DFT results

VGe3 (Pm-3n, #223); PBEsol (remark: another spin order may be lower); net moment: 1.52 μB/formula unit
YCo2RhB (P4/mmm, #123); r²SCAN; net moment: 0.00 μB/formula unit
CeSeCl (P4/nmm); PBEsol+SOC (remark: doubtful: differences from other cells or methods may come from unequal k-meshes, smearings or other settings; another spin order may be lower); net moment: 0.88 μB/formula unit
Ge2RuNbO6 (R3, #146); r²SCAN+rVV10 (remark: another spin order may be lower); net moment: 0.97 μB/formula unit
Ca7Sb8O27 (R3m, #160); HSE06; net moment: 0.00 μB/formula unit
CsTaAs2 (C2/c, #15); r²SCAN; net moment: 0.00 μB/formula unit
SrCoP2O7 (P21/c, #14); r²SCAN+U; net moment: 0.00 μB/formula unit
CaCuSF (P4/nmm, #129); r²SCAN; net moment: 0.00 μB/formula unit
corundum-type V2O3 (R-3c); r²SCAN+rVV10 (remark: other calculations of this phase find no net moment); net moment: 4.0 μB/formula unit
Sr3Co2W2O12 (P-4m2, #115); r²SCAN; net moment: 0.00 μB/formula unit
Pt4Pb2Si (I4/mmm, #139); r²SCAN; net moment: 0.00 μB/formula unit
BaZrGe3O9 (P-6c2); r²SCAN; net moment: 0.00 μB/formula unit